DFT results

Ca3PCl3 (Pm-3m)
functional: the Wannier-Mott model (on r2SCAN's masses and permittivity)
exciton Bohr radius (Wannier-Mott model): 9.3 Å
exciton binding energy in the hydrogenic Wannier model: 0.189 eV

Sr2BiInO6 (R-3, No. 148)
functional: the Wannier-Mott model (on r2SCAN's masses and permittivity)
exciton Bohr radius (Wannier-Mott model): 7.1 Å
exciton binding energy in the hydrogenic Wannier model: 0.204 eV

TlPd3O4 (Fm-3m, No. 225)
functional: the Wannier-Mott model (on r2SCAN's masses and permittivity)
exciton Bohr radius (Wannier-Mott model): 6.0 Å
exciton binding energy in the hydrogenic Wannier model: 0.112 eV

defect chalcopyrite HgIn2Te4 (I-4)
functional: the Wannier-Mott model (on r2SCAN's masses and permittivity)
exciton Bohr radius (Wannier-Mott model): 72.0 Å
exciton binding energy in the hydrogenic Wannier model: 0.011 eV

RbAu (Pm-3m, No. 221)
functional: the Wannier-Mott model (on r2SCAN's masses and permittivity)
exciton Bohr radius (Wannier-Mott model): 25.2 Å
exciton binding energy in the hydrogenic Wannier model: 0.053 eV

LiInPo2 (I-42d, No. 122)
functional: the Wannier-Mott model (on r2SCAN's masses and permittivity)
exciton Bohr radius (Wannier-Mott model): 53.1 Å
exciton binding energy in the hydrogenic Wannier model: 0.016 eV

Li2HgSnSe4 (I-42m, No. 121)
functional: the Wannier-Mott model (on r2SCAN's masses and permittivity)
exciton Bohr radius (Wannier-Mott model): 28.7 Å
exciton binding energy in the hydrogenic Wannier model: 0.040 eV

wurtzite GaP
functional: the Wannier-Mott model (on r2SCAN's masses and permittivity)
exciton Bohr radius (Wannier-Mott model): 43.1 Å
exciton binding energy in the hydrogenic Wannier model: 0.018 eV

HgIn2S4 thiospinel
functional: the Wannier-Mott model (on r2SCAN's masses and permittivity)
exciton Bohr radius (Wannier-Mott model): 43.6 Å
exciton binding energy in the hydrogenic Wannier model: 0.022 eV

TaNb2N5 (Cmc2_1, No. 36)
functional: the Wannier-Mott model (on r2SCAN's masses and permittivity)
exciton Bohr radius (Wannier-Mott model): 21.0 Å
exciton binding energy in the hydrogenic Wannier model: 0.031 eV